First-principles data

Li2ScTiS4 (P2/m)
functional: DFT-r2SCAN
number of 3d electrons per scandium atom in filled states: 1.7
number of 3d electrons per titanium atom in filled states: 2.6
Ti 3d-band center vs. EF (occupied states): -3.04 eV
number of 3p electrons per sulfur atom in filled states: 4.9
S 3p-band center vs. EF (occupied states): -3.84 eV

MgBeSn2As4 (I-4)
functional: rVV10
remark: doubtful: the gap is so narrow that the bands may be inverted
conduction-band effective mass: 0.03 m_e

Sc17OsMo3O36 (P1)
functional: DFT-r2SCAN
volume: 11.3 Å³/atom

HgP2 (P-3m1)
functional: rVV10
lowest Γ-point phonon frequency excluding acoustic modes (imaginary reported as negative): 18.39 cm-1

Pd3CuZn5 (P-31m)
functional: DFT-r2SCAN
hyperbolic bandwidth: 0.00 eV
CIELAB chroma: 28
L* colour parameter: 88
a*: 6
b*: 27
lowest of the three principal plasma energies: 8.09 eV

Hf2MnIr (P4/mmm)
functional: DFT-r2SCAN
volume: 16.5 Å³/atom

NaLi2Ba3H9 (P-3m1), at 300 K
functional: DFT-r2SCAN
phononic part of the thermal conductivity for heat flow along the crystallographic a axis: 3.7 W m⁻¹ K⁻¹
phonon thermal conductivity along b: 3.7 W m⁻¹ K⁻¹
lattice thermal conductivity along [001]: 3.7 W m⁻¹ K⁻¹

VNiGa2 (P4/mmm)
functional: DFT-r2SCAN
volume: 13.0 Å³/atom

LaAgIn2 (I4/mmm)
functional: DFT-r2SCAN
avg. Bader vol. (La): 23.0 Å³
avg. Bader vol. (Ag): 23.1 Å³
avg. Bader vol. (In): 28.0 Å³

MnFePo2 (Pccm)
functional: r²SCAN+rVV10
calculated band gap Eg: 0.50 eV

Mn2Pt9As (P4/mmm)
functional: DFT-r2SCAN
average partial charge on manganese by Bader partitioning: 1.13 e
average partial charge on platinum by Bader partitioning: -0.31 e
average partial charge on arsenic by Bader partitioning: 0.50 e

ZnIn2Te2S2 (P1)
functional: r²SCAN with spin–orbit coupling
conductivity-to-relaxation-time ratio (undoped, most conductive direction, 900 K): 0.0018 ×10¹⁸ per Ω m s
undoped σ/τ along the second-best conducting axis at 900 K: 0.0010 ×10¹⁸ per Ω m s
undoped conductivity-to-relaxation-time ratio in the third most conductive principal direction at 900 K: 0.00078 ×10¹⁸ per Ω m s

Ag2ZnO4 (I41/amd), carriers: electrons, per-atom: 0.05
functional: DFT-PBEsol
critical temperature for superconductivity at an electron doping concentration of 0.05 per atom: 0.2 K
anisotropic Tc at a doping of 0.05 electrons per atom: 0.6 K
EPC constant λ for n-type doping of 0.05 electrons/atom: 0.32
logarithmically averaged phonon energy ħω_log with 0.05 added electrons per atom: 20.8 meV

Gd3WB7 (Cmcm)
functional: DFT-r2SCAN
single-crystal elastic constant C11: 320 GPa
single-crystal elastic constant C12: 92.2 GPa
single-crystal elastic constant C13: 83.0 GPa
single-crystal elastic constant C22: 313 GPa
single-crystal elastic constant C23: 85.5 GPa
single-crystal elastic constant C33: 363 GPa

fcc Rh (111)/trigonal AlPO4 (0001)
functional: r²SCAN+rVV10
remark: this method failed a lab check: work of separation
work of interfacial separation: 1.27 J/m²

TiTaN (P4/mmm)
functional: DFT-r2SCAN
ρ × λ (worst axis): 16.4 ×10⁻¹⁶ Ω m²